Ba$_5$La (space group Cm, monoclinic) / DFT-r2SCAN / unit cell volume (Z = 2) 722.3 Å³
AgZn3InS5 (space group P1) / DFT-r2SCAN / unit-cell volume (20 atoms) 428.9 Å³
BaZrSe$_3$ (space group Pnma, orthorhombic) / r2SCAN+rVV10 / cell volume V 546.6 Å³ / number of formula units Z 4
AlSb (space group F-43m) / MACE-MPA-0 (a learned potential that was trained on PBE), at its own relaxed structure and not DFT's / conventional cell volume 239.3 Å³ / number of atoms in the cell 8 / volume per atom 29.91 Å³
AuFeFBr$_3$ (space group P1, triclinic) / HSE06+D3 / cell volume (6 atoms) 188.3 Å³ / volume per atom 31.38 Å³
CsRbPtI$_6$ (space group F$\bar{4}$3m, cubic) / revTPSS / volume of the unit cell (Z = 4) 1514 Å³
Cu$_2$TiSe$_3$ (space group C2/m, monoclinic) / DFT-r2SCAN / volume of the unit cell (24 atoms) 469.0 Å³
Ba$_3$ThZr$_2$O$_9$ (space group P$\bar{3}$m1, trigonal) / DFT-r2SCAN / unit cell volume (15 atoms) 242.9 Å³
BaPtP (space group P2$_1$3, cubic) / DFT-r2SCAN / unit cell volume 283.6 Å³ / number of formula units Z 4
SmNiGa (space group Pnma, orthorhombic) / DFT-r2SCAN / volume of the unit cell (Z = 4) 221.4 Å³
InGaO$_3$ (space group R32, rhombohedral) / DFT-PBEsol / unit-cell volume (hexagonal axes, 30 atoms) 336.4 Å³
LiTiPt$_2$ (space group Fm$\bar{3}$m, cubic) / DFT-r2SCAN / conventional cell volume (16 atoms) 229.1 Å³
Co2Ni3PtSn6 (space group Pm) / DFT-r2SCAN / cell volume 202.3 Å³ / number of atoms in the cell 12
TeO$_3$ (space group R$\bar{3}$c, rhombohedral) / DFT-HSE06 / unit cell volume (hexagonal axes, 24 atoms) 277.0 Å³
HgPbF$_6$ (space group P4/mmm, tetragonal) / PBE+D3(BJ) / volume of the conventional unit cell (8 atoms) 171.8 Å³
C$_{10}$H$_{14}$B$_2$Cl$_4$N$_2$O$_4$Pt (space group P$\bar{1}$, triclinic) / r2SCAN+rVV10 / cell volume V 411.1 Å³ / number of formula units Z 1
Fe$_3$Co$_4$ (space group R3, rhombohedral) / DFT-PBEsol / volume of the unit cell (hexagonal axes) 226.4 Å³ / number of atoms in the cell 21
CdCl2 (space group Pnnm) / DFT (LDA) / unit-cell volume (6 atoms) 137.9 Å³
Sr2Zr2N5 (space group P4/mmm) / DFT (LDA) / unit-cell volume 139.3 Å³ / number of formula units Z 1
YGeS (space group P4/nmm, tetragonal) / rev-vdW-DF2 / conventional cell volume 125.8 Å³ / number of formula units Z 2
Rb$_2$Ba$_2$BiSb (space group P$\bar{4}$m2, tetragonal) / DFT-r2SCAN / volume of the conventional unit cell 606.7 Å³ / number of atoms in the cell 12
In3P2Sb (space group Imm2) / DFT-PBEsol / unit cell volume (12 atoms) 336.5 Å³ / volume per atom 28.05 Å³
CsRbAl$_2$S$_4$ (space group C2, monoclinic) / r2SCAN+SOC / volume of the unit cell 481.0 Å³ / number of formula units Z 2 / volume per atom 30.06 Å³
Hf5S4Se6 (space group C2/m) / rev-vdW-DF2 / unit-cell volume 712.5 Å³ / number of formula units Z 2
KCuHfS3 (space group Cmcm) / DFT-r2SCAN / volume of the unit cell 511.9 Å³ / number of atoms in the cell 24 / volume per atom 21.33 Å³
CaLaPb$_6$ (space group Fm$\bar{3}$m, cubic) / DFT-PBEsol / volume of the conventional unit cell 925.7 Å³ / number of atoms in the cell 32
LiGaW$_2$O$_8$ (space group P2/c, monoclinic) / HSE06+D3 / unit cell volume (24 atoms) 250.3 Å³ / volume per atom 10.43 Å³
bcc Co / EAM (force field) / volume of the conventional unit cell 22.31 Å³ / number of atoms in the cell 2
Hf$_2$RuCu (space group Fm$\bar{3}$m, cubic) / DFT (LDA) / unit cell volume (16 atoms) 257.5 Å³
M'-type LuTaO$_4$ / DFT-PBEsol / cell volume V (Z = 2) 140.8 Å³ / volume per atom 11.74 Å³
Ga6N5As (space group P31m) / DFT (LDA) / volume of the conventional unit cell (12 atoms) 151.8 Å³
CaPdRuGe2 (space group I-4m2) / PET-OMat-S (machine-learned potential) / unit cell volume 186.3 Å³ / number of atoms in the cell 10